Simulation summary

Calculations on HgRuCl6 [C2/m] with r²SCAN+rVV10 yield a convex hull distance ΔE_hull of 19 meV atom⁻¹, an atomization energy per atom of 2.71 eV/atom, a density ρ of 4.31 g/cm3 and a SOC-corrected formation energy of -0.788 eV/atom.

Calculations on ordered Rb0.5Li0.5HoO2 [Cmcm] with r²SCAN (remark: 4f levels left out) yield a convex hull distance ΔE_hull of 0.0 meV atom⁻¹ and a density ρ of 7.06 g/cm3.

Calculations on C11H13NO3S [P-1] with r²SCAN+rVV10 yield a convex hull distance ΔE_hull of 198 meV atom⁻¹, an atomization energy per atom of 4.78 eV/atom and a density ρ of 1.51 g/cm3.

Calculations on KCdScBr6 [P-31c] with r²SCAN+rVV10 yield a convex hull distance ΔE_hull of 25 meV atom⁻¹, an atomization energy per atom of 3.35 eV/atom and a density ρ of 3.81 g/cm3.

With r²SCAN, we obtain for Zr2OS3 [C2/m] a convex hull distance ΔE_hull of 81 meV atom⁻¹, an atomization energy per atom of 6.06 eV/atom and a density ρ of 4.30 g/cm3.

With r²SCAN, we obtain for YAgCr2O8 [I-4m2] a convex hull distance ΔE_hull of 1 meV atom⁻¹, an atomization energy per atom of 5.16 eV/atom and a density ρ of 4.44 g/cm3.

With r²SCAN+rVV10, we obtain for Sr2Cu2NpSe5 [C2/m] a convex hull distance ΔE_hull of 0.0 meV atom⁻¹, an atomization energy per atom of 4.58 eV/atom, a density ρ of 6.45 g/cm3 and a SOC-corrected formation energy of -1.515 eV/atom.

Calculations on Bi6SnSe10 [R-3m] with r²SCAN+rVV10 yield a convex hull distance ΔE_hull of 4 meV atom⁻¹, an atomization energy per atom of 3.13 eV/atom, a density ρ of 7.34 g/cm3 and a SOC-corrected formation energy of -0.349 eV/atom.